formula, symmetry, theory, conventional cell volume [Å³], number of formula units Z, volume per atom [Å³]
Zr₂CoGe₂, C2/m, r2SCAN, 335.1, 4, 16.76